Calculations on tetragonal Ti₂CuAl (space group P4/mmm, No. 123) with SOGGA11 yield a minimum optical phonon frequency ω_min at the Γ point (imaginary modes negative) of 149.1 cm-1. With r2SCAN+rVV10, we obtain for cubic In₄SbAs₃ (space group P4̄3m, No. 215) a total magnetic moment per atom of 0.00 μ_B/atom. Calculations on tetragonal Cu₂MgI₄ (space group I4̄2m, No. 121) with r2SCAN meta-GGA yield a heat of formation of -0.74 eV/atom. Calculations on monoclinic LuV₂O₆ (space group C2/m, No. 12) with r2SCAN meta-GGA yield a ρ of 4.980 g/cm^3, an average nearest-neighbor distance of 1.798 Å, an a-axis length of 10.18 Å, a unit-cell parameter b of 3.607 Å, a c lattice constant of 6.939 Å and a β (conventional cell) of 102.7 °. With MS-B86bl, we obtain for tetragonal Co₃Ni₄ (space group I4/mmm, No. 139) (under an applied pressure of 6 GPa) a total magnetic moment per atom of 1.13 μ_B/atom. With r2SCAN+U, we obtain for monoclinic NaV₄O₈ (space group C2/m, No. 12) (remark: the magnetic order is undecided) a total magnetic moment per atom of 0.38 μ_B/atom. With r2SCAN+rVV10, we obtain for the (101) surface of AgC5O3NH4S (space group C2) (ending in O over H) a position of filled surface states above the valence band edge of 0.43 eV, an unoccupied surface-state depth (Ec − Ess) of 0.18 eV and a half the trace of the surface stress tensor (tensile positive) of 0.1 N/m. With DD-r2SCANH with spin-orbit coupling, we obtain for tetragonal MgHfN₂ (space group I4₁/amd, No. 141) a computed bandgap energy of 1.95 eV.